compound & symmetry & method & result \\
\hline
C3H10N9NaO5 & Pc & r2SCAN+rVV10 & 2p orbital population per C atom (occupied states) 2.3; barycentre of the filled part of the C 2p band referenced to the valence band edge E$_v$ -5.76 eV; 2p orbital population per O atom (occupied states) 4.9; barycentre of the filled part of the O 2p band referenced to the valence band edge E$_v$ -3.59 eV; 2p orbital population per N atom (occupied states) 3.2; barycentre of the filled part of the N 2p band referenced to the valence band edge E$_v$ -4.20 eV \\
Ag$_5$SnZn$_2$ & Immm, no. 71 & r2SCAN & 4d orbital population per Ag atom (occupied states) 9.9; occupied Ag 4d band center relative to the Fermi level -5.07 eV; 3d orbital population per Zn atom (occupied states) 10; occupied Zn 3d band center relative to the Fermi level -7.78 eV; 5s orbital population per Sn atom (occupied states) 1.7; occupied Sn 5s band center relative to the Fermi level -7.05 eV \\
C$_{11}$H$_{16}$N$_4$O$_2$S & P$\bar{1}$, no. 2 & r2SCAN+rVV10 & 2p orbital population per N atom (occupied states) 3.4; barycentre of the filled part of the N 2p band referenced to the valence band edge E$_v$ -4.87 eV; 3p orbital population per S atom (occupied states) 3.8; barycentre of the filled part of the S 3p band referenced to the valence band edge E$_v$ -3.12 eV \\
Sr$_3$RhCmO$_6$ & R$\bar{3}$c, no. 167 & r2SCAN & 4d orbital population per Rh atom (occupied states) 7.3; barycentre of the filled part of the Rh 4d band referenced to the valence band edge E$_v$ -2.61 eV; Cm 6d orbital occupancy per atom 1.3; centre of the filled Cm 6d band with respect to the valence band maximum -3.58 eV; Cm 5f orbital occupancy per atom 7.1; centre of the filled Cm 5f band with respect to the valence band maximum -1.39 eV \\
AlAs$_8$Ga$_7$ & F$\bar{4}$3m, no. 216 & r2SCAN & 4s orbital population per Ga atom (occupied states) 1.1; barycentre of the filled part of the Ga 4s band referenced to the valence band edge E$_v$ -6.93 eV; 4p orbital population per Ga atom (occupied states) 1.8; 3p orbital population per Al atom (occupied states) 1.7; 4s orbital population per As atom (occupied states) 1.4; barycentre of the filled part of the As 4s band referenced to the valence band edge E$_v$ -10.97 eV \\
FeLa$_2$O$_5$ & Pnma, no. 62 & r2SCAN+U & 2p orbital population per O atom (occupied states) 4.8; occupied O 2p band center relative to the Fermi level -1.92 eV \\
AgLaSb$_2$ & P4/nmm, no. 129 & r2SCAN+rVV10 & 5d orbital population per La atom (occupied states) 2.2; occupied La 5d band center relative to the Fermi level -2.45 eV; 4f orbital population per La atom (occupied states) 0.2; occupied La 4f band center relative to the Fermi level -1.33 eV; 4d orbital population per Ag atom (occupied states) 9.8; occupied Ag 4d band center relative to the Fermi level -4.75 eV \\
F$_4$ScTl & C2/c, no. 15 & r2SCAN & 2p orbital population per F atom (occupied states) 5.6; barycentre of the filled part of the F 2p band referenced to the valence band edge E$_v$ -3.16 eV \\
Ir$_4$MgSc$_3$ & R$\bar{3}$m, no. 166 & r2SCAN & 3d orbital population per Sc atom (occupied states) 1.9; occupied Sc 3d band center relative to the Fermi level -2.70 eV; 5d orbital population per Ir atom (occupied states) 8.2; occupied Ir 5d band center relative to the Fermi level -2.63 eV \\
Br$_6$HgU & P$\bar{1}$, no. 2 & r2SCAN+U & 5d orbital population per Hg atom (occupied states) 10; barycentre of the filled part of the Hg 5d band referenced to the valence band edge E$_v$ -5.99 eV; 6d orbital population per U atom (occupied states) 2.2; 5f orbital population per U atom (occupied states) 2.8; barycentre of the filled part of the U 5f band referenced to the valence band edge E$_v$ -0.55 eV; 4p orbital population per Br atom (occupied states) 5.3 \\
C$_{18}$H$_{32}$CuN$_2$O$_8$P$_2$ & P$\bar{1}$, no. 2 & r2SCAN+rVV10 & 2p orbital population per C atom (occupied states) 2.9; barycentre of the filled part of the C 2p band referenced to the valence band edge E$_v$ -4.85 eV; 3p orbital population per P atom (occupied states) 1.3; barycentre of the filled part of the P 3p band referenced to the valence band edge E$_v$ -5.83 eV; 2p orbital population per O atom (occupied states) 5.0; barycentre of the filled part of the O 2p band referenced to the valence band edge E$_v$ -3.67 eV \\
Rb$_2$S$_6$Sm$_2$U & C2/m, no. 12 & r2SCAN+rVV10 & 4p orbital population per Rb atom (occupied states) 6.0; barycentre of the filled part of the Rb 4p band referenced to the valence band edge E$_v$ -11.20 eV; 5d orbital population per Sm atom (occupied states) 1.8; 6d orbital population per U atom (occupied states) 2.3; 5f orbital population per U atom (occupied states) 2.8; barycentre of the filled part of the U 5f band referenced to the valence band edge E$_v$ -0.73 eV \\
Ca$_2$PtRh$_3$Sn$_4$ & P$\bar{4}$m2, no. 115 & r2SCAN & 4d orbital population per Rh atom (occupied states) 8.6; occupied Rh 4d band center relative to the Fermi level -2.42 eV; 5d orbital population per Pt atom (occupied states) 9.1; occupied Pt 5d band center relative to the Fermi level -3.69 eV; 5s orbital population per Sn atom (occupied states) 1.4; occupied Sn 5s band center relative to the Fermi level -7.95 eV \\
PbCdCoO4 & Imma & r2SCAN+U & 3d orbital population per Co atom (occupied states) 7.2; barycentre of the filled part of the Co 3d band referenced to the valence band edge E$_v$ -2.42 eV; 2p orbital population per O atom (occupied states) 5.1; barycentre of the filled part of the O 2p band referenced to the valence band edge E$_v$ -2.81 eV \\
AuBaLaS$_2$Se & Cmcm, no. 63 & r2SCAN+rVV10 & 5p orbital population per Ba atom (occupied states) 6.0; barycentre of the filled part of the Ba 5p band referenced to the valence band edge E$_v$ -12.68 eV; 5d orbital population per La atom (occupied states) 1.9; 4f orbital population per La atom (occupied states) 0.2; barycentre of the filled part of the La 4f band referenced to the valence band edge E$_v$ -1.31 eV; 5d orbital population per Au atom (occupied states) 9.7 \\
Ba$_3$LaO$_9$Ru$_2$ & P6$_3$/mmc, no. 194 & r2SCAN & 4d orbital population per Ru atom (occupied states) 5.7; barycentre of the filled part of the Ru 4d band referenced to the valence band edge E$_v$ -4.30 eV; 2p orbital population per O atom (occupied states) 4.9; barycentre of the filled part of the O 2p band referenced to the valence band edge E$_v$ -3.27 eV \\
Ga$_3$Mg$_2$Mn & Cmcm, no. 63 & r2SCAN & 3d orbital population per Mn atom (occupied states) 5.8; occupied Mn 3d band center relative to the Fermi level -2.54 eV; 4s orbital population per Ga atom (occupied states) 1.2; occupied Ga 4s band center relative to the Fermi level -6.65 eV; 4p orbital population per Ga atom (occupied states) 2.8; occupied Ga 4p band center relative to the Fermi level -3.61 eV \\
C11H14Cl2O & P21 & r2SCAN+rVV10 & 2p orbital population per C atom (occupied states) 2.8; barycentre of the filled part of the C 2p band referenced to the valence band edge E$_v$ -4.48 eV; 1s orbital population per H atom (occupied states) 0.7; barycentre of the filled part of the H 1s band referenced to the valence band edge E$_v$ -4.95 eV; 2p orbital population per O atom (occupied states) 4.6; barycentre of the filled part of the O 2p band referenced to the valence band edge E$_v$ -2.95 eV \\
LaCu2GaSi & P4/nmm & r2SCAN & 5d orbital population per La atom (occupied states) 2.3; occupied La 5d band center relative to the Fermi level -2.51 eV; 4f orbital population per La atom (occupied states) 0.2; occupied La 4f band center relative to the Fermi level -1.91 eV; 3d orbital population per Cu atom (occupied states) 9.7; occupied Cu 3d band center relative to the Fermi level -3.43 eV \\
Ga$_2$La$_4$Mg & R$\bar{3}$m, no. 166 & r2SCAN & 5d orbital population per La atom (occupied states) 2.3; occupied La 5d band center relative to the Fermi level -1.33 eV; 4f orbital population per La atom (occupied states) 0.1; occupied La 4f band center relative to the Fermi level -0.89 eV; 4s orbital population per Ga atom (occupied states) 1.2; occupied Ga 4s band center relative to the Fermi level -5.84 eV \\
Ag$_2$CuGaZn & Imm2, no. 44 & r2SCAN & 4s orbital population per Ga atom (occupied states) 1.4; occupied Ga 4s band center relative to the Fermi level -6.51 eV; 4p orbital population per Ga atom (occupied states) 2.7; occupied Ga 4p band center relative to the Fermi level -3.61 eV \\
AuPd$_4$Sb & C2/m, no. 12 & r2SCAN & 5p orbital population per Sb atom (occupied states) 3.2; occupied Sb 5p band center relative to the Fermi level -4.74 eV \\
BiCMgSc$_2$ & P4/mmm, no. 123 & r2SCAN & 6p orbital population per Bi atom (occupied states) 4.2; occupied Bi 6p band center relative to the Fermi level -3.84 eV \\
Fe$_2$Ti$_3$V & P4/mmm, no. 123 & r2SCAN & 3d orbital population per Ti atom (occupied states) 2.9; occupied Ti 3d band center relative to the Fermi level -2.10 eV; 3d orbital population per V atom (occupied states) 3.9; occupied V 3d band center relative to the Fermi level -1.65 eV; 3d orbital population per Fe atom (occupied states) 7.0; occupied Fe 3d band center relative to the Fermi level -1.98 eV \\